Simulation summary

compound & symmetry & functional & conventional cell volume (16 atoms) [Å³] & volume per atom [Å³] \\
\hline
ZnIn2GeN4 & I-42m & DFT-LDA & 206.5 & 12.90 \\